First-principles data

When YbPdIn4 (space group #63) is calculated with DFT (r2SCAN), the 11 component of the elastic stiffness tensor in Voigt notation is 103 GPa, the 12 component of the elastic stiffness tensor in Voigt notation is 37.8 GPa, the 13 component of the elastic stiffness tensor in Voigt notation is 58.1 GPa, the 22 component of the elastic stiffness tensor in Voigt notation is 126 GPa, the 23 component of the elastic stiffness tensor in Voigt notation is 49.6 GPa and the 33 component of the elastic stiffness tensor in Voigt notation is 77.7 GPa.
When K3TmSb2O6 (space group #164) is calculated with DFT (r2SCAN), the electron eff. mass (ab plane) is 0.68 m0 and the electron effective mass along c is 1.0 m0.
We ran r²SCAN+rVV10 on RbNaInI6 (space group P1) and found that its plasma energy is 2.41 eV, its RMS Fermi velocity is 12.6 ×10⁵ m/s, its ρ_0λ product is 106 ×10⁻¹⁶ Ω m², its ħω_p,min is 0.01 eV, its ħω_p (max) is 4.18 eV and its resistivity × MFP along the best axis is 35.2 ×10⁻¹⁶ Ω m².
When ReIrSi2 (space group P21) is calculated with DFT (r2SCAN), the formation energy per atom is -0.43 eV/atom.
When stannite-type copper zinc germanium sulfide is calculated with DFT (r2SCAN), the electron eff. mass (ab plane) is 0.19 m0 and the electron effective mass along c is 0.22 m0.
When Pr2SiO4(CN2) (space group #2) is calculated with DFT (r2SCAN), the 44 component of the elastic stiffness tensor in Voigt notation is 25.7 GPa, the 55 component of the elastic stiffness tensor in Voigt notation is 45.5 GPa, the 66 component of the elastic stiffness tensor in Voigt notation is 55.0 GPa, the 14 component of the elastic stiffness tensor in Voigt notation is 20.3 GPa, the 15 component of the elastic stiffness tensor in Voigt notation is 10.4 GPa and the 16 component of the elastic stiffness tensor in Voigt notation is 14.4 GPa.
When p-type conduction in MoTe4Br (space group #2) is calculated with HSE06 with spin–orbit coupling, the maximum power factor divided by relaxation time at 300 K is 11 ×10¹⁰ W/(m K² s), the maximum power factor divided by relaxation time at 600 K is 19 ×10¹⁰ W/(m K² s) and the maximum power factor divided by relaxation time at 900 K is 23 ×10¹⁰ W/(m K² s).
When a self-trapped electron polaron in InSiTe (space group #166) is calculated with r²SCAN+rVV10 (remark: no self-trapped carrier was found), the self-trapping energy is 0.00 eV.